{"compound": "I4/mcm W5Si3 (110) contact to Fd-3m Si (111)", "method": "r2SCAN+rVV10 with HSE06 band edges", "remark": "this method failed a lab check: a barrier's change between two metals on one substrate", "n-SBH [eV]": 0.45, "p-SBH [eV]": 0.67}
{"compound": "RbLiSeO3·2H2O", "space_group": "P1", "method": "DFT-r2SCAN", "splitting of the top two valence bands [eV]": 0.52}
{"compound": "Nb2PdSn", "space_group": "P2_1/m", "method": "DFT-r2SCAN", "product of resistivity and electron mean free path along the least favourable axis [×10⁻¹⁶ Ω m²]": 33.7}
{"compound": "NbP (niobium phosphide)", "space_group": "R3m", "method": "rSCAN", "atomic volume [Å^3/atom]": 16.1}
{"compound": "MgCd2O3", "space_group": "P-3m1", "system": "(0001) plane strained biaxially by +0.75%", "method": "DFT-r2SCAN", "atomic volume [Å^3/atom]": 12.0}
{"compound": "Sc2InC MAX phase", "method": "DFT-r2SCAN", "abs(CQ) for In [MHz]": 601, "highest ν_NQR(In) [MHz]": 100, "main component Vzz of the EFG tensor at C [×10²¹ V/m²]": 0.49, "EFG asymmetry parameter η at the C site": 0.00}
{"compound": "Cs2Pu3O6", "space_group": "C2/m", "method": "r2SCAN+U", "energy above the convex hull [meV per atom]": 17, "mass per unit volume [g/cm3]": 7.74}
{"compound": "Ba2CuScO4", "space_group": "P4/mmm", "method": "DFT-HSE06", "calculated band-gap energy [eV]": 3.45}
{"compound": "Ca3MnN4", "space_group": "Pmn2_1", "method": "DFT-r2SCAN", "remark": "elastically unstable", "mass per unit volume [g/cm3]": 3.11}
{"compound": "PdVF5", "space_group": "P4_2/mnm", "method": "r2SCAN+U", "largest altermagnetic splitting between spin-up and spin-down bands [eV]": 0.13, "average AM spin splitting [eV]": 0.040, "energy of the lowest non-altermagnetic order relative to the lowest altermagnetic order [meV per magnetic atom]": 0.6}
{"compound": "CuSbTe", "space_group": "C2/m", "method": "r2SCAN+rVV10", "net spin moment [μB per atom]": 0.00}
{"compound": "LaPbSbO6", "space_group": "P312", "method": "G0W0+BSE", "remark": "doubtful", "Eb (lowest direct exciton) [eV]": 0.517, "n_BSE(589 nm)": 1.996}
{"compound": "ScTe2", "space_group": "C2/m", "method": "r2SCAN+rVV10", "⟨V_Bader⟩(Sc) [Å3]": 11.9, "⟨V_Bader⟩(Te) [Å3]": 33.7}
{"compound": "a-(SnO2)0.98(Sb2O5)0.02", "method": "r2SCAN+rVV10", "remark": "a learned potential made the glass", "Born effective charge averaged over O atoms [e]": -2.09, "Born effective charge averaged over Sb atoms [e]": 4.69, "Born effective charge averaged over Sn atoms [e]": 4.20}
{"compound": "Im-3m W (110) on a R-3m MgCN2 (01-12) substrate", "method": "r2SCAN+rVV10", "shortest interatomic distance across the interface [Å]": 2.25, "interface dipole [eV]": 1.97}
{"compound": "Cs3PuO4(OH)2·H2O", "space_group": "P2_1/c", "method": "r2SCAN+U", "volume magnetization μ0M [T]": 0.047}
{"compound": "Ba2SiSe4", "space_group": "P2_1/m", "system": "free carriers (electrons)", "method": "HSE06 + SOC", "thermoelectric power at 900 K and a carrier density of 1e+18 cm⁻³ [μV/K]": -679, "thermoelectric power at 900 K and a carrier density of 1e+19 cm⁻³ [μV/K]": -481, "thermoelectric power at 900 K and a carrier density of 1e+20 cm⁻³ [μV/K]": -286, "thermoelectric power at 900 K and a carrier density of 1e+21 cm⁻³ [μV/K]": -117}
{"compound": "anhydrous carnotite (KUVO6)", "method": "DFT-r2SCAN", "G [GPa]": 19.4, "Young modulus [GPa]": 49.4, "Poisson's ratio σ": 0.27, "mass per unit volume [g/cm3]": 4.92, "bulk modulus of elasticity [GPa]": 25.0, "elastic anisotropy index Aᵁ": 3.6}
{"compound": "ordered CuAlTe1.5S0.5", "space_group": "C2", "system": "aluminum vacancy (V_Al), at the chemical potential limit most favorable to the defect", "method": "r2SCAN+rVV10 with HSE06 band edges", "remark": "further charges may be stable", "defect formation energy at mid-gap [eV]": 1.63}
{"compound": "Al2SeO6", "space_group": "Pnnm", "system": "(001) surface, terminated by a half layer of SeO2 over 2 O, from the bulk band edges", "method": "DFT-r2SCAN", "surface ionization potential (IP) [eV]": 8.46}
{"compound": "Y3RhPt2Ga2Sn", "space_group": "Amm2", "method": "DFT-r2SCAN", "C44 [GPa]": 43.0, "C55 [GPa]": 51.0, "C66 [GPa]": 57.7}
{"compound": "InNb4Te4Se4", "space_group": "R3m", "method": "DFT-HSE06", "calculated Eg^dir [eV]": 1.07}
{"compound": "Ag2CoF5", "space_group": "Pbam", "method": "r2SCAN+U+rVV10", "product of resistivity and electron mean free path along the least favourable axis [×10⁻¹⁶ Ω m²]": 153, "spin polarization P of the electric current [%]": -100}
{"compound": "manganese metasilicate clinopyroxene", "method": "vdW-DF2", "site-resolved spin magnetic moment of Mn [μB]": 4.08}
{"compound": "K2MnF4", "space_group": "I4/mmm", "method": "r2SCAN+U and HSE06", "static dielectric constant": 10.3}
{"compound": "Sc4GeCSb", "space_group": "Cmcm", "method": "DFT-r2SCAN", "product of resistivity and electron mean free path along the least favourable axis [×10⁻¹⁶ Ω m²]": 29.3}
{"compound": "Sc5ZrN6", "space_group": "C2/m", "method": "DFT-r2SCAN", "bulk modulus [GPa]": 222}
{"compound": "CaMg3Zn3", "space_group": "P2_1/m", "method": "DFT-r2SCAN", "Ca 3d PDOS at EF (states/eV/Ca atom)": 0.78, "Zn 3d PDOS at EF (states/eV/Zn atom)": 0.005}
{"compound": "SrPt2O6", "space_group": "P-31m", "system": "T/K = 600", "method": "DFT-r2SCAN", "frequency at which the normalised accumulated lattice thermal conductivity for 100 nm crystallites reaches 50% [cm⁻¹]": 68, "frequency at which the normalised accumulated lattice thermal conductivity for 100 nm crystallites reaches 90% [cm⁻¹]": 199}
{"compound": "ZrSnF6", "space_group": "P2/c", "system": "interstitial tin (Sn_i)", "method": "r2SCAN+rVV10 with HSE06 band edges", "(4+/2+) CTL above the VBM [eV]": 1.28, "(4+/2+) CTL below the CBM [eV]": 3.74, "(2+/0) CTL above the VBM [eV]": 2.94, "(2+/0) CTL below the CBM [eV]": 2.09, "(0/−) CTL above the VBM [eV]": 3.90, "(0/−) CTL below the CBM [eV]": 1.12}
{"compound": "Ca2CoZnC", "space_group": "P4/mmm", "method": "DFT-r2SCAN", "real part ε1 of the complex permittivity for 633 nm light": 1.7, "imaginary part of the dielectric constant at a wavelength of 633 nm": 16}
{"compound": "CaPd2P2", "space_group": "P4/mmm", "method": "DFT-r2SCAN", "product of resistivity and electron mean free path along the least favourable axis [×10⁻¹⁶ Ω m²]": 18.4}